Computed values

Task: estimate the r2SCAN+D4 with independent particles and HSE06's gap, at long wavelengths result for Sb2Te2S in R-3m.
Answer: independent-particle birefringence Δn in the long-wavelength limit 0.637 and n(0) (IPA) 4.92

Task: estimate the r2SCAN+rVV10 with independent particles and HSE06's gap, at long wavelengths result for Ga<sub>2</sub>SnSe<sub>3</sub> in P6<sub>3</sub>mc, hexagonal.
Answer: independent-particle birefringence Δn in the long-wavelength limit 0.088 and n(0) (IPA) 2.77

Q: What does an independent-particle absorption spectrum (r2SCAN+rVV10, shifted to G0W0's gap) give for Sr<sub>2</sub>ZnSbP in Cmc2<sub>1</sub>, orthorhombic?
A: The independent-particle birefringence Δn in the long-wavelength limit is 0.223, the polarization-dependent absorption edge shift is 0.32 eV, the n(0) (IPA) is 2.84, the ion-clamped dielectric constant within the independent-particle approximation (IPA) is 8.06 and the theoretical energy of the absorption threshold above the fundamental gap is 1.29 eV.